Computed values

MgZrPdZn [No. 216] / WC / cell volume per atom 17 Å³/atom
Zr2Ag [No. 139] / r2SCAN / Re(ε) at 633 nm -0.12 / imaginary part of the dielectric function at 633 nm 25